We ran GGA-PBEsol on CaIn2As2 (R-3m, #166) and found that its S_298.15 is 194.75 J/(mol K). We ran GGA-PBEsol on Sr2CaS3 (P-3m1, #164) and found that its S_298.15 is 192.48 J/(mol K). We ran GGA-PBEsol on PbSn2Se3 (P-3m1, #164) and found that its S_298.15 is 290.10 J/(mol K). We ran GGA-PBEsol on wurtzite ZnSe (P63mc) (at 2 GPa) and found that its S_298.15 is 71.80 J/(mol K). When ZnSe (F-43m) at ambient pressure is measured, the standard entropy is 16.8 cal/(mol K) (298 K). When BaMg2SbBi (P3m1, #156) is calculated with r²SCAN, the S_298.15 is 202.90 J/(mol K). We ran GGA-PBEsol on Sc2SeS (R3m) and found that its S_298.15 is 113.40 J/(mol K). When CaLaPTe (R3m, #160) is calculated with PET-OMAD-S (machine-learned potential), the S_298.15 is 149.56 J/(mol K). We ran GGA-PBEsol on Pb2SrS3 (P-3m1) and found that its S_298.15 is 247.20 J/(mol K). We ran PET-OMAD-S (machine-learned potential) on CdGaAsS (R3m, #160) and found that its S_298.15 is 139.04 J/(mol K). We ran PET-OMAD-S (machine-learned potential) on SrZn2P2 (P-3m1) and found that its S_298.15 is 158.75 J/(mol K). We ran LDA on hcp Sr (P63/mmc) and found that its S_298.15 is 53.66 J/(mol K). When Sr (Fm-3m) is measured, the standard entropy is 54.4 J/(mol K) (298 K). We ran PET-OMAD-S (machine-learned potential) on RbScSe2 (R-3m, #166) and found that its S_298.15 is 157.88 J/(mol K). When SrMg2Bi2 (P-3m1) is calculated with GGA-PBEsol, the S_298.15 is 209.65 J/(mol K). When Ca4P2O (I4/mmm, #139) is calculated with GGA-PBEsol, the S_298.15 is 208.18 J/(mol K). When TiSiC2 (P63mc, #186) is calculated with r²SCAN, the S_298.15 is 49.68 J/(mol K). We ran PET-OMAD-S (machine-learned potential) on CaAl2C2 (P-3m1, #164) and found that its S_298.15 is 75.00 J/(mol K).